According to r2SCAN+rVV10, HfGeTe$_4$ in Cmc2$_1$, no. 36 has a maximum over directions of the lattice thermal conductivity (LTC) at 300 K using r²SCAN with a dispersion correction of 6.4 W/(m·K).